Computed values

We ran r2SCAN meta-GGA on Be2Sn2P3Bi (space group C2) and found that its hole mass (harmonic mean over directions) is 0.152 m_e.

When rhombohedral InSe2Y (space group R-3m, #166) is calculated with DFT (PBEsol), the hole mass (harmonic mean over directions) is 0.187 m_e, the shear modulus (Hill average) is 25.43 GPa, the Young's modulus (Hill average) is 63.62 GPa, the elastic constant C11 is 74.44 GPa and the elastic constant C12 is 19.99 GPa.

When rhombohedral N9P (space group R-3, #148) is calculated with r2SCAN+rVV10, the hole mass (harmonic mean over directions) is 4.472 m_e.

When hexagonal BaCF2MgO3 (space group P63/m, #176) is calculated with r2SCAN meta-GGA (remark: doubtful), the hole mass (harmonic mean over directions) is 5.664 m_e.

When orthorhombic C2Cl4N3P (space group Cmcm, #63) is calculated with r2SCAN+rVV10, the hole mass (harmonic mean over directions) is 1.759 m_e.

When cubic AuClNa2 (space group Fm-3m, #225) is calculated with DFT (PBEsol), the hole mass (harmonic mean over directions) is 0.408 m_e, the shear modulus (Hill average) is 7.26 GPa, the Young's modulus (Hill average) is 19.91 GPa, the elastic constant C11 is 58.74 GPa and the elastic constant C12 is 9.56 GPa.

We ran vdW-DF-C09 on BaSbO3 (space group R-3) and found that its hole mass (harmonic mean over directions) is 0.634 m_e and its highest zone-centre vibration of the computed cell is 543.1 cm⁻¹.

We ran SCAN on orthorhombic ordered Mg0.25Zn0.25Hg0.5Se0.25Te0.75 (space group Pmm2, #25) and found that its hole mass (harmonic mean over directions) is 0.102 m_e.

We ran HSE06+D3 on C7H8N4Te (space group P21) (-1% biaxial strain in the (010) plane) (remark: doubtful) and found that its hole mass (harmonic mean over directions) is 8.291 m_e.

We ran r2SCAN+D3(BJ) on monoclinic silicon(IV) fluoride (SiF4) (space group C2/c, #15) (remark: doubtful) and found that its hole mass (harmonic mean over directions) is 6.825 m_e.

When rhombohedral Al2O6PbZr (space group R32, #155) is calculated with r2SCAN+rVV10, the hole mass (harmonic mean over directions) is 1.252 m_e.

We ran TASK on orthorhombic ordered Mg0.5Cd0.5Se0.25Te0.75 (space group Amm2, #38) and found that its hole mass (harmonic mean over directions) is 0.456 m_e.

We ran r2SCAN meta-GGA on PbZnS2 (space group P3m1) (at 2 GPa) and found that its hole mass (harmonic mean over directions) is 0.561 m_e.

We ran DFT (PBEsol) on rhombohedral Ga2MgO6Sn (space group R3, #146) and found that its hole mass (harmonic mean over directions) is 1.634 m_e and its median energy of the optical transitions is 8.986 eV.

When cubic NbO6ScSr2 (space group Fm-3m, #225) is calculated with r2SCAN meta-GGA (remark: doubtful), the hole mass (harmonic mean over directions) is 1.305 m_e.

When trigonal Ge5Si7 (space group P3m1, #156) is calculated with r2SCAN meta-GGA, the hole mass (harmonic mean over directions) is 0.164 m_e.

When monoclinic BiLaO4 (space group C2/c, #15) is calculated with DFT (PBEsol) (remark: doubtful), the hole mass (harmonic mean over directions) is 2.221 m_e.

When monoclinic KRb2Sc3Te6 (space group Cm, #8) is calculated with DFT-LDA (remark: doubtful), the hole mass (harmonic mean over directions) is 0.293 m_e.

When rhombohedral At2ClLa (space group R3m, #160) is calculated with vdW-DF2, the hole mass (harmonic mean over directions) is 0.572 m_e.

We ran r2SCAN meta-GGA on K2SCl6 (space group C2/m) (remark: doubtful) and found that its hole mass (harmonic mean over directions) is 1.942 m_e.

When rhombohedral perovskite potassium metaniobate is calculated with r2SCAN meta-GGA (remark: doubtful), the hole mass (harmonic mean over directions) is 1.689 m_e.

When monoclinic HgP2 (space group Cm, #8) is calculated with r2SCAN meta-GGA (remark: doubtful), the hole mass (harmonic mean over directions) is 1.834 m_e.

When monoclinic AgAlBrGaS3 (space group Pm, #6) (superlattice period 2 + 2) is calculated with AM05, the hole mass (harmonic mean over directions) is 0.926 m_e.

When monoclinic ordered Si0.5Ge2.5N4 (space group Pm, #6) (+1.8% [001]/[010] shear strain) is calculated with mBJ (remark: doubtful), the hole mass (harmonic mean over directions) is 4.445 m_e.

When hexagonal AuIrO2 (space group P63/mmc, #194) is calculated with N12, the hole mass (harmonic mean over directions) is 2.986 m_e, the shear modulus (Hill average) is 48.39 GPa, the Young's modulus (Hill average) is 133.6 GPa, the elastic constant C11 is 262.0 GPa and the elastic constant C12 is 123.9 GPa.

We ran DFT (PBEsol) on tetragonal I4InLiNa2 (space group I4/mmm, #139) and found that its hole mass (harmonic mean over directions) is 0.205 m_e, its shear modulus (Hill average) is 8.66 GPa, its Young's modulus (Hill average) is 22.38 GPa, its elastic constant C11 is 38.63 GPa and its elastic constant C12 is 5.01 GPa.

We ran r2SCAN meta-GGA on orthorhombic Br4MnRb2 (space group Fmmm, #69) ([001] axis strained uniaxially by +2%) and found that its hole mass (harmonic mean over directions) is 1.775 m_e, its largest spin moment on one atom is 4.467 μB, its energy relative to the unstrained cell is 1.297 meV/atom and its uniaxial stress, positive in tension is 0.556 GPa.

When C10H22 (space group P-1) (at 1.5 GPa) is calculated with BEEF-vdW (remark: doubtful), the hole mass (harmonic mean over directions) is 1.400 m_e.

When SiO2 (space group Ama2) (at 8 GPa) is calculated with r2SCAN meta-GGA (remark: doubtful), the hole mass (harmonic mean over directions) is 3.354 m_e.

When tetragonal AlBiO6Sr2 (space group I4/m, #87) is calculated with r2SCAN meta-GGA (remark: doubtful), the hole mass (harmonic mean over directions) is 1.288 m_e.

When monoclinic ordered ScTa0.5Nb0.5O4 (space group C2, #5) is calculated with r2SCAN meta-GGA (remark: doubtful), the hole mass (harmonic mean over directions) is 2.275 m_e.

We ran rVV10 on triclinic C16H12N8Te2 (space group P-1, #2) (remark: doubtful) and found that its hole mass (harmonic mean over directions) is 3.520 m_e.